Simulation summary

SevenNet-l3i5 (machine-learned potential) run on BaIrAlO6 [P-31m] finished: unit cell volume (18 atoms) = 266.5 Å³
PET-OMAD-S (machine-learned potential) run on Y5PdIn4 [P4/mmm, tetragonal] finished: unit cell volume = 245.0 Å³, number of formula units Z = 1
hybrid DFT (HSE06) run on Sc5CuSe8 [F-43m, cubic] finished: unit cell volume (56 atoms) = 1371 Å³, volume per atom = 24.48 Å³
PET-OMat-S (machine-learned potential) run on Mg2PtSn [P63/mmc] finished: unit cell volume (Z = 2) = 159.2 Å³
DFT (r2SCAN) run on NaHf2RuAu2 [P4/mmm] finished: unit cell volume (Z = 1) = 115.0 Å³, volume per atom = 19.16 Å³
SevenNet-l3i5+D3(BJ) (machine-learned potential) run on CsN3 [P4/mmm, tetragonal] finished: unit cell volume (Z = 1) = 91.26 Å³
DFT (PBEsol) run on Mg3CuZn2O6 [P3m1, trigonal] finished: unit cell volume = 140.7 Å³, number of formula units Z = 1
r²SCAN+D3(BJ) run on C10H5ClS3 [P-1, triclinic] finished: unit cell volume (Z = 2) = 501.4 Å³
r²SCAN+rVV10 run on Rb3Au3Sb2 [R-3m] finished: unit cell volume (hexagonal axes) = 774.0 Å³, number of formula units Z = 3, volume per atom = 32.25 Å³
DFT (PBEsol) run on Hg2Sn [Fm-3m] finished: unit cell volume = 327.3 Å³, number of formula units Z = 4
DFT (PBE) run on Sc2InGaN4 [C2] finished: unit cell volume = 369.1 Å³, number of atoms in the cell = 32
DFT-LDA run on MoSSe [P6_3mc, hexagonal] finished: unit cell volume (6 atoms) = 109.5 Å³
DFT (r2SCAN) run on Y4Mg3In [R-3m, rhombohedral] finished: unit cell volume (hexagonal axes) = 653.5 Å³, number of formula units Z = 3
SevenNet-0 (machine-learned potential) run on Sr5Te3SSe [Cm, monoclinic] finished: unit cell volume = 693.6 Å³, number of formula units Z = 2
DFT (r2SCAN) run on Sc2ZrN3 [Immm, orthorhombic] finished: unit cell volume (12 atoms) = 139.0 Å³
AM05 run on AlYZn4 [P6/mmm, hexagonal] finished: unit cell volume = 102.0 Å³, number of formula units Z = 1
DFT (r2SCAN) run on Ga3Al4N7 [R3m, rhombohedral] finished: unit cell volume (hexagonal axes, 42 atoms) = 455.0 Å³
DFT (r2SCAN) run on ScNi3Ru3P4 [Pm, monoclinic] finished: unit cell volume = 140.4 Å³, number of atoms in the cell = 11
PET-MAD-S 1.6 (machine-learned potential) run on BaSbH [R3m, rhombohedral] finished: unit cell volume (hexagonal axes, Z = 3) = 272.3 Å³
DFT-LDA run on PtNiGeSi [Pmn21] finished: unit cell volume = 110.8 Å³, number of formula units Z = 2
DFT (r2SCAN) run on Ba3Er2O5F2 [I4/mmm, tetragonal] finished: unit cell volume (Z = 2) = 425.0 Å³, volume per atom = 17.71 Å³
DFT (r2SCAN) run on La2Zn4GaSi3 [P-4m2, tetragonal] finished: unit cell volume = 188.6 Å³, number of formula units Z = 1, volume per atom = 18.86 Å³
PET-OMAD-S (machine-learned potential) run on B6P5Sb [Cm] finished: unit cell volume (24 atoms) = 299.6 Å³
DFT (r2SCAN) run on Sc12In3Sn [P4/mmm, tetragonal] finished: unit cell volume = 370.1 Å³, number of formula units Z = 1
TM run on PtPdSi2 [P4/mmm] finished: unit cell volume (4 atoms) = 55.62 Å³
r²SCAN+rVV10 run on Cd2Ge2AsP3 [C2, monoclinic] finished: unit cell volume = 365.6 Å³, number of atoms in the cell = 16
DFT (r2SCAN) run on Zn2Cd3S3Te2 [C2, monoclinic] finished: unit cell volume = 523.6 Å³, number of atoms in the cell = 20, volume per atom = 26.18 Å³
DFT (r2SCAN) run on BaSr2Zn4 [Immm, orthorhombic] finished: unit cell volume (Z = 2) = 420.8 Å³
DFT (r2SCAN) run on Ta10Ge6C [P-31m, trigonal] finished: unit cell volume = 266.6 Å³, number of formula units Z = 1
DFT (r2SCAN) run on FeBe2Al2 [C2/m, monoclinic] finished: unit cell volume (Z = 2) = 123.9 Å³, volume per atom = 12.39 Å³
hybrid DFT (HSE06) run on HgIn4Bi4Se [R3m, rhombohedral] finished: unit cell volume (hexagonal axes, Z = 3) = 1104 Å³
SCAN run on CrTiHfN3 [I4mm, tetragonal] finished: unit cell volume (Z = 2) = 121.1 Å³, volume per atom = 10.09 Å³